Q: What does r²SCAN+rVV10 give for I2OW (#2)?
A: The magnetization M is 0.00 μB per atom.

Task: estimate the HSE06 result for CuNpOP (#129).
Answer: magnetization M 0.75 μB per atom